At the HSE level, Ba5Cd2Sb5F in Cmcm shows a computed minimum vertical gap between the valence and conduction bands of 0.21 eV, a computed band gap including spin-orbit coupling of 0.12 eV and a computed smallest same-k valence-to-conduction gap with SOC of 0.12 eV.
According to r²SCAN, amorphous SiO2/largely crystalline HfO2 with a mixed oxide layer of 75% Zr and 25% Pb (remark: a learned potential made the glass) has a threshold voltage shift of -0.246 V, a change in thickness on adding the layer of 2.746 Å and an energy per cation with respect to the bulk crystalline oxide of 0.109 eV.
According to TM, a neutral Sc-on-S antisite in ScZrS in P4/nmm (24-atom cell, from the pure elements) (remark: doubtful: it includes the strain energy of another functional's geometry) has an energy of formation of 5.23 eV.
At the r²SCAN level, Pt7Ga3 in C2/m shows a 450 nm reflectance of 55 %, a 550 nm reflectance of 58 %, a 633 nm reflectance of 57 % and a 650 nm reflectance of 57 %.
According to r2SCAN+rVV10, C9H11NO6S in P-1 has a shear modulus of 6.0 GPa, an E of 16.1 GPa, a Poisson coefficient of 0.33, a theoretical density of 1.73 g/cm3, a K of 14.0 GPa and a universal elastic anisotropy index of 5.7.
According to r2SCAN+rVV10, Y8ZnP3Te4 in R-3m has a shear modulus of 44.5 GPa, an E of 111 GPa, a Poisson coefficient of 0.25, a theoretical density of 5.51 g/cm3, a K of 73.3 GPa and a universal elastic anisotropy index of 1.0.
According to HSE, a substitutionally disordered alloy of (Ag0.375Cu0.625)2ZnSiS4 in Pc has a computed band gap of 2.95 eV.
According to GGA-PBEsol, YAgSe2 in R-3m (remark: without LO-TO splitting) has a top zone-centre optical mode of 177 1/cm.
According to r²SCAN, K2Li14Pb3O14 in Immm (remark: without LO-TO splitting) has a top zone-centre optical mode of 696 1/cm.
According to r2SCAN+U, MgMn2O4 in Cc has an energy above the hull (EAH) of 18 meV per atom and a theoretical density of 4.38 g/cm3.
According to r²SCAN, a molybdenum atom occupying a gallium site in non-crystalline Ga40O60 (mean over sites) (remark: the same calculation in HSE06 failed its lab check; a learned potential made the glass) has a (3+/2+) triple donor level above the valence band of 1.18 eV, a (2+/+) double donor level above the valence band of 1.91 eV, a (+/0) donor level above the valence band of 2.69 eV and an acceptor ionization energy (0/−) of 3.62 eV.
At the HSE level, a magnesium-on-silicon antisite defect in Mg2SiO4 in Cmc2_1 (remark: further charges may be stable) shows a (−/2−) double acceptor level above the valence band of 1.24 eV and a (−/2−) double acceptor level below the conduction band of 5.51 eV.
At the r2SCAN with HSE06 band edges level, a fluorine atom occupying an oxygen lattice site in magnesite (MgCO3) shows a spectral width of the emission at T = 300 K (h⁺ capture, initial q = 0) of 1.10 eV.
At the r²SCAN level, SrMnGa3 in I-4m2 shows an EFG Vzz (Sr) of 1.85 ×10²¹ V/m², a (Vxx − Vyy)/Vzz at the Sr site of 0.00, a Sr NQCC (absolute value) of 13.7 MHz, a highest zero-field quadrupole resonance frequency of the Sr nuclei of 2.28 MHz, an EFG Vzz (Mn) of -3.09 ×10²¹ V/m² and a (Vxx − Vyy)/Vzz at the Mn site of 0.00.
According to r²SCAN, Sb4O7 in P-1 has an energy above the hull (EAH) of 44 meV per atom, an atomisation energy per atom of 4.15 eV per atom, a theoretical density of 6.08 g/cm3 and a SOC-corrected formation energy of -1.398 eV per atom.
According to r2SCAN+rVV10 and r2SCAN, ordered Mg0.5Zn0.5Te in Pmc2_1 has an αe of 0.422, a polaronic binding energy of a conduction electron of 13 meV, a m*_pol (electron) of 0.19 m0, a Fröhlich α (holes) of 0.866, a polaron binding energy for holes of 26 meV and an average LO phonon energy of 30 meV.